First-principles data

When Cl2 Nd2 O7 Ta2 (space group C2/m) (at 600 K) is calculated with DFT-r2SCAN, the median v_g of heat-carrying phonons along the direction of lowest κ is 1.9 km s⁻¹ and the κ-weighted median phonon lifetime for transport along the least conductive direction is 7.4 ps. We ran DFT-r2SCAN on berlinite (aluminium orthophosphate) (space group P3₁21) (at 300 K) and found that its median speed of heat-carrying phonons is 2.9 km s⁻¹. We ran DFT-r2SCAN on Ga(SO4)F (space group C2/c) (at 300 K) and found that its median v_g of heat-carrying phonons along the direction of lowest κ is 2.0 km s⁻¹ and its κ-weighted median phonon lifetime for transport along the least conductive direction is 4.9 ps. When O6 Pd2 Sn1 (space group C2/m) (at 300 K) is calculated with r²SCAN+rVV10, the median speed of the phonons responsible for heat conduction along the easiest heat-flow direction is 3.7 km s⁻¹ and the median τ of heat-carrying phonons along the κ_max direction is 15 ps. We ran r²SCAN+rVV10 on C1 F2 Sc2 (space group R-3m) (at 300 K) and found that its median v_g of heat-carrying phonons along the direction of lowest κ is 1.9 km s⁻¹ and its κ-weighted median phonon lifetime for transport along the least conductive direction is 13 ps. When Ac1 Cl1 H1 I1 (space group R3m) (at 300 K) is calculated with r²SCAN+rVV10, the median speed of the phonons responsible for heat conduction along the easiest heat-flow direction is 1.7 km s⁻¹ and the median τ of heat-carrying phonons along the κ_max direction is 17 ps. When FeOCl-type zirconium nitride bromide (at 300 K) is calculated with r²SCAN+rVV10, the median speed of the phonons responsible for heat conduction along the easiest heat-flow direction is 2.7 km s⁻¹ and the median τ of heat-carrying phonons along the κ_max direction is 6.2 ps. When potassium metaplumbate (space group Cmc2₁) (at 300 K) is calculated with DFT-r2SCAN, the median speed of the phonons responsible for heat conduction along the easiest heat-flow direction is 2.0 km s⁻¹ and the median τ of heat-carrying phonons along the κ_max direction is 3.3 ps. When triclinic CuWO4 (space group P-1) (at 300 K) is calculated with DFT-r2SCAN, the median v_g of heat-carrying phonons along the direction of lowest κ is 1.2 km s⁻¹ and the κ-weighted median phonon lifetime for transport along the least conductive direction is 12 ps. When molybdenum(III) bromide (space group P6₃/mcm) (at 600 K) is calculated with r²SCAN+U+rVV10, the median v_g of heat-carrying phonons along the direction of lowest κ is 0.90 km s⁻¹ and the κ-weighted median phonon lifetime for transport along the least conductive direction is 3.5 ps. When MgBr2 (space group P-3m1) (at 300 K) is calculated with r²SCAN+rVV10, the median speed of the phonons responsible for heat conduction along the easiest heat-flow direction is 1.8 km s⁻¹ and the median τ of heat-carrying phonons along the κ_max direction is 7.9 ps. We ran DFT-r2SCAN on KSmHP3O10 (space group P-1) (at 300 K) and found that its median v_g of heat-carrying phonons along the direction of lowest κ is 1.4 km s⁻¹ and its κ-weighted median phonon lifetime for transport along the least conductive direction is 7.7 ps.